Simulation summary

When CsBS₂ (R3̄c, no. 167) is calculated with r2SCAN+rVV10, the distance to the next valence band is 0.00 eV.